Computed values

Within MACE-MPA-0+D3(BJ) (machine-learned potential), monoclinic Al2SSe2 [No. 8] is found to have a lowest q = 0 optical phonon frequency ν_opt (minus sign if imaginary) of 53.43 1/cm.

Within r²SCAN, rhombohedral F6MoPb [No. 166] (in the BaMoF6 lattice) (remark: doubtful: the run may have ended in a false, metastable or unconverged electronic or spin state) is found to have a lowest q = 0 optical phonon frequency ν_opt (minus sign if imaginary) of -752.2 1/cm.

monoclinic F2H3K5 [No. 12] was studied in PET-MAD-S 1.6 (machine-learned potential), where its lowest q = 0 optical phonon frequency ν_opt (minus sign if imaginary) equals 85.37 1/cm.

orthorhombic Al5As3N2 [No. 44] (in the Ga5N2As3 lattice) was studied in GGA-PBEsol, where its lowest q = 0 optical phonon frequency ν_opt (minus sign if imaginary) equals 87.21 1/cm.

tetragonal F2Mn2OSr2Te2 [No. 139] was studied in HSE, where its lowest q = 0 optical phonon frequency ν_opt (minus sign if imaginary) equals 71.69 1/cm.

monoclinic Cl2F2Ti [No. 13] (at 4.5 gigapascals) was studied in HSE06+D3(BJ), where its lowest q = 0 optical phonon frequency ν_opt (minus sign if imaginary) equals 77.58 1/cm.

rhombohedral Al2GaIn2N5 [No. 160] (uniaxial [1-100] strain of +1%) was studied in GGA-PBEsol, where its lowest q = 0 optical phonon frequency ν_opt (minus sign if imaginary) equals 60.43 1/cm.

BaSrCrTaO6 [F-43m] was studied in r²SCAN (remark: not the ground state), where its lowest q = 0 optical phonon frequency ν_opt (minus sign if imaginary) equals 88.88 1/cm.

monoclinic Cs3LaS6Y2 [No. 8] was studied in r²SCAN, where its lowest q = 0 optical phonon frequency ν_opt (minus sign if imaginary) equals 55.74 1/cm, its mean electronic dielectric constant ε_∞ equals 4.506 and its direction-averaged n(0) equals 2.123.

Within r²SCAN, Ti4TaCo3 [P4/mmm] (-0.8% uniaxial strain along [110]) is found to have a lowest q = 0 optical phonon frequency ν_opt (minus sign if imaginary) of 69.21 1/cm.

monoclinic N2OSe3 [No. 9] was studied in rVV10, where its lowest q = 0 optical phonon frequency ν_opt (minus sign if imaginary) equals 46.37 1/cm.

orthorhombic Ge2Pd3Ru3Si [No. 38] was studied in MACE-MPA-0 (machine-learned potential) (remark: doubtful: it relaxed to a cell whose proportions differ from the given one's by over 8%), where its lowest q = 0 optical phonon frequency ν_opt (minus sign if imaginary) equals 52.80 1/cm.

Within GGA-PBEsol, rhombohedral Al2CO [No. 166] (biaxial ε_∥ = +1%, (11-20) plane) is found to have a lowest q = 0 optical phonon frequency ν_opt (minus sign if imaginary) of 143.6 1/cm.

Within PET-MAD-S 1.6+D3(BJ) (machine-learned potential), rhombohedral AgBa2P [No. 160] is found to have a lowest q = 0 optical phonon frequency ν_opt (minus sign if imaginary) of 64.87 1/cm, an average lattice thermal conductivity at 300 K of 1.112 W m⁻¹ K⁻¹, a lattice contribution to the thermal conductivity normal to the c axis at 300 K of 1.100 W m⁻¹ K⁻¹, a phonon thermal conductivity along the c-axis at 300 K of 1.136 W m⁻¹ K⁻¹ and an average lattice thermal conductivity of the isotopically pure crystal at 300 K of 1.114 W m⁻¹ K⁻¹.

In2GaAlSb4 [P3m1] was studied in r²SCAN+D3(BJ), where its lowest q = 0 optical phonon frequency ν_opt (minus sign if imaginary) equals 28.07 1/cm.

Within GGA-PBEsol, pyrite-type O2Zn (ε_biax = +3% in the (001) plane, all other strains zero) is found to have a lowest q = 0 optical phonon frequency ν_opt (minus sign if imaginary) of 119.3 1/cm.

Within HISS, tetragonal In2Se4Zn [No. 111] (biaxial ε_∥ = +1%, (001) plane) is found to have a lowest q = 0 optical phonon frequency ν_opt (minus sign if imaginary) of 60.62 1/cm.

monoclinic AsAu2Ca4P [No. 10] was studied in PET-OMat-S (machine-learned potential), where its lowest q = 0 optical phonon frequency ν_opt (minus sign if imaginary) equals 30.91 1/cm.

Within GFN1-xTB (tight binding), tetragonal CGe3Si4 [No. 115] is found to have a lowest q = 0 optical phonon frequency ν_opt (minus sign if imaginary) of 75.64 1/cm.

Within r²SCAN, rhombohedral Cd5SSe4 [No. 160] is found to have a lowest q = 0 optical phonon frequency ν_opt (minus sign if imaginary) of 24.45 1/cm, an average lattice thermal conductivity at 300 K of 6.912 W m⁻¹ K⁻¹, a lattice contribution to the thermal conductivity normal to the c axis at 300 K of 6.963 W m⁻¹ K⁻¹ and an average lattice thermal conductivity of the isotopically pure crystal at 300 K of 7.075 W m⁻¹ K⁻¹.

trigonal AgCl6Cs2Rh [No. 164] (biaxial ε_∥ = -1%, (10-10) plane) was studied in GGA-PBEsol, where its lowest q = 0 optical phonon frequency ν_opt (minus sign if imaginary) equals 40.92 1/cm, its mean electronic dielectric constant ε_∞ equals 3.488 and its direction-averaged n(0) equals 1.867.

Within SevenNet-0 (machine-learned potential), CrB-type BNb (ε_biax = +1.6% in the (001) plane, all other strains zero) is found to have a lowest q = 0 optical phonon frequency ν_opt (minus sign if imaginary) of 107.0 1/cm.

rhombohedral BiLiO6Sc2 [No. 146] (at 8 gigapascals) was studied in GGA-PBEsol, where its lowest q = 0 optical phonon frequency ν_opt (minus sign if imaginary) equals 168.1 1/cm, its mean electronic dielectric constant ε_∞ equals 5.110, its direction-averaged n(0) equals 2.260 and its refractive index difference n_e − n_o equals -0.079.

Within LDA, MoIr2Al [P4/mmm] (on the lattice of MoNi2Al) is found to have a lowest q = 0 optical phonon frequency ν_opt (minus sign if imaginary) of 153.7 1/cm.